Computed values

compound	symmetry	theory	result
Ca3MgFe2O9	P-3m1	PET-OMat-S (machine-learned potential)	unit cell volume (Z = 1) 168.5 Å³; volume per atom 11.23 Å³
Cd3Zn3S5Se	Cm	PET-OMAD-S (machine-learned potential)	volume of the conventional unit cell (Z = 2) 537.7 Å³
ScSb3Se4S2	Pm	DFT (LDA)	conventional cell volume (10 atoms) 241.7 Å³; volume per atom 24.17 Å³
HgZn3SeS3	Pmm2	DFT (r2SCAN)	unit-cell volume 174.4 Å³; number of formula units Z 1
BaLa2Se4	I-42d	hybrid DFT (HSE06)	volume of the unit cell (28 atoms) 796.9 Å³; volume per atom 28.46 Å³
ZrCu7Ga5	Imm2	DFT (r2SCAN)	cell volume V 353.6 Å³; number of formula units Z 2
YB2C2	I4/mcm	DFT (PBEsol)	volume of the unit cell 199.8 Å³; number of atoms in the cell 20
CaYC4	Cmmm	N12	unit cell volume (12 atoms) 168.3 Å³
TiSi2Se6	P-31m	LAK	unit-cell volume 192.0 Å³; number of atoms in the cell 9
Ba2Ag3Zn2	C2/m	DFT (r2SCAN)	cell volume V (Z = 2) 373.7 Å³; volume per atom 26.69 Å³
Sc5MgSi	P2/m	DFT (r2SCAN)	unit-cell volume 639.5 Å³; number of atoms in the cell 28; volume per atom 22.84 Å³
SrCaS4	P2/c	DFT (r2SCAN)	unit cell volume 297.8 Å³; number of formula units Z 2